Q: What does r2SCAN meta-GGA give for LaAu2InGa (No. 129)?
A: The volume of the conventional unit cell is 226.0 Å³ and the number of formula units Z is 2.

Task: estimate the r2SCAN meta-GGA result for B2 NiAl (Pm-3m).
Answer: volume of the conventional unit cell (Z = 1) 23.43 Å³

Task: estimate the r2SCAN meta-GGA result for Ti6AlSi (No. 187).
Answer: volume of the conventional unit cell (8 atoms) 127.9 Å³

Task: estimate the r²SCAN+rVV10 result for HgInAlTe4 (No. 82).
Answer: volume of the conventional unit cell 468.2 Å³ and number of atoms in the cell 14

Task: estimate the r²SCAN+rVV10 result for Cs2LiScAu6 (No. 225).
Answer: volume of the conventional unit cell (40 atoms) 1093 Å³ and volume per atom 27.33 Å³

Task: estimate the MACE-MPA-0 (machine-learned potential) result for CuTlC2O6 (No. 148).
Answer: volume of the conventional unit cell (hexagonal axes) 346.2 Å³, number of atoms in the cell 30 and volume per atom 11.54 Å³

Q: What does r²SCAN+SOC give for Cd2Hg4STe5 (No. 156)?
A: The volume of the conventional unit cell (12 atoms) is 402.1 Å³ and the volume per atom is 33.51 Å³.

Q: What does r2SCAN meta-GGA give for CoAg2Cu3Sn6 (No. 156)?
A: The volume of the conventional unit cell is 236.2 Å³ and the number of formula units Z is 1.

Q: What does DFT (PBE) give for TmOs3B2 (No. 191)?
A: The volume of the conventional unit cell is 80.10 Å³ and the number of atoms in the cell is 6.

Q: What does r²SCAN+rVV10 give for Cs2AsBrCl4 (No. 107)?
A: The volume of the conventional unit cell (Z = 2) is 545.8 Å³.

Q: What does r²SCAN+rVV10 give for Sn4GeTe4Se (No. 160)?
A: The volume of the conventional unit cell (hexagonal axes) is 899.7 Å³ and the number of formula units Z is 3.

Q: What does PBE+D3 give for CsLu7Se11 (Cmce)?
A: The volume of the conventional unit cell is 4213 Å³, the number of atoms in the cell is 152 and the volume per atom is 27.72 Å³.

Q: What does DFT (PBEsol) give for Sr2SnPbO6 (No. 12)?
A: The volume of the conventional unit cell is 281.2 Å³, the number of formula units Z is 2 and the volume per atom is 14.06 Å³.

Q: What does DFT (PBEsol) give for NaCaTiBiO6 (No. 216)?
A: The volume of the conventional unit cell (40 atoms) is 506.1 Å³.

Q: What does DFT (PBE) give for Pd8In3Sb (No. 187)?
A: The volume of the conventional unit cell is 206.9 Å³ and the number of atoms in the cell is 12.

Task: estimate the r²SCAN+rVV10 result for RbMgInBr4 (P21/m).
Answer: volume of the conventional unit cell (14 atoms) 476.7 Å³